Computed values

wurtzite ZnSe (P63mc), interstitial Se, in the growth that favours it most by r²SCAN with HSE06 band edges => formation energy with the Fermi level at midgap 2.33 eV